First-principles data

With r²SCAN+SOC, we obtain for tetragonal LaIrGaN in P4/nmm a unit cell volume of 139.4 Å³ and a number of formula units Z of 2.

With PET-MAD-S 1.6+D3(BJ) (machine-learned potential), we obtain for orthorhombic perovskite CaHfS₃ a unit cell volume of 430.1 Å³ and a number of atoms in the cell of 20.

Calculations on monoclinic Ga₄Al₂P₃As₃ in Pm with PET-OMat-S (machine-learned potential) yield a unit cell volume (12 atoms) of 266.9 Å³.

With r2SCAN meta-GGA, we obtain for Ti3Bi in Pm-3n a unit cell volume (8 atoms) of 149.8 Å³.